Crystal, Space group, Theory, Result
CrNi2Se6, C2/m, r2SCAN+rVV10, elastic constant (C46) -2.6 GPa
MnFe2, C2/m, DFT-r2SCAN, elastic constant (C44) 99.5 GPa; elastic constant (C55) 78.6 GPa; elastic constant (C66) 98.5 GPa; elastic constant (C15) -33.9 GPa; elastic constant (C25) -6.9 GPa; elastic constant (C35) 36.9 GPa
Ba5MgZn4, P4/mmm, DFT-r2SCAN, elastic constant (C11) 37.1 GPa; elastic constant (C12) 12.7 GPa; elastic constant (C13) 14.4 GPa; elastic constant (C33) 34.6 GPa; elastic constant (C44) 17.7 GPa; elastic constant (C66) 17.1 GPa
KNaAl2O9As2, Pnma, DFT-r2SCAN, elastic constant (C44) 27.3 GPa; elastic constant (C55) 31.3 GPa; elastic constant (C66) 53.2 GPa
Na2Se2O7, P-1, DFT-r2SCAN, elastic constant (C45) 2.1 GPa; elastic constant (C46) -2.2 GPa; elastic constant (C56) 4.2 GPa
RhMo3Nb4, Pmmm, DFT-r2SCAN, elastic constant (C11) 370 GPa; elastic constant (C12) 153 GPa; elastic constant (C13) 155 GPa; elastic constant (C22) 328 GPa; elastic constant (C23) 197 GPa; elastic constant (C33) 327 GPa
V2NbTi2B6, Cmmm, DFT-r2SCAN, elastic constant (C44) 221 GPa; elastic constant (C55) 278 GPa; elastic constant (C66) 215 GPa
strontium phosphide, I-42d, r2SCAN+rVV10, elastic constant (C11) 80.1 GPa; elastic constant (C12) 13.0 GPa; elastic constant (C13) 17.4 GPa; elastic constant (C33) 83.2 GPa; elastic constant (C44) 21.8 GPa; elastic constant (C66) 16.6 GPa
Fe3Ni2P6TeO24, R3, r2SCAN+U and HSE06, elastic constant (C11) 223 GPa; elastic constant (C12) 108 GPa; elastic constant (C13) 70.1 GPa; elastic constant (C33) 158 GPa; elastic constant (C44) 54.2 GPa; elastic constant (C14) 1.5 GPa
InMg2Sr, Cmcm, DFT-r2SCAN, elastic constant (C44) 8.2 GPa; elastic constant (C55) 25.3 GPa; elastic constant (C66) 20.0 GPa
IrNi4La, Cmmm, DFT-r2SCAN, elastic constant (C11) 218 GPa; elastic constant (C12) 134 GPa; elastic constant (C13) 94.6 GPa; elastic constant (C22) 259 GPa; elastic constant (C23) 120 GPa; elastic constant (C33) 280 GPa
C11H7ClN4O, P-1, r2SCAN+rVV10, elastic constant (C24) 0.5 GPa; elastic constant (C25) 1.5 GPa; elastic constant (C26) -0.2 GPa; elastic constant (C34) 4.9 GPa; elastic constant (C35) -0.6 GPa; elastic constant (C36) 2.6 GPa
Zn3Cu7Ca2, P2/m, DFT-r2SCAN, elastic constant (C11) 133 GPa; elastic constant (C12) 79.7 GPa; elastic constant (C13) 57.0 GPa; elastic constant (C22) 165 GPa; elastic constant (C23) 71.4 GPa; elastic constant (C33) 137 GPa
Nd(NH2SO3)3·2H2O, P-1, r2SCAN+rVV10, elastic constant (C11) 64.7 GPa; elastic constant (C12) 10.2 GPa; elastic constant (C13) 21.0 GPa; elastic constant (C22) 40.3 GPa; elastic constant (C23) 23.2 GPa; elastic constant (C33) 71.8 GPa
Ag2MnFe2(PO4)3, C2/c, r2SCAN+U, elastic constant (C44) 43.4 GPa; elastic constant (C55) 58.9 GPa; elastic constant (C66) 35.3 GPa; elastic constant (C15) 20.2 GPa; elastic constant (C25) 9.1 GPa; elastic constant (C35) -1.1 GPa
AuSb2Te, R-3m, r2SCAN+rVV10, elastic constant (C11) 99.9 GPa; elastic constant (C12) 46.6 GPa; elastic constant (C13) 70.4 GPa; elastic constant (C33) 97.0 GPa; elastic constant (C44) 34.8 GPa; elastic constant (C14) 20.3 GPa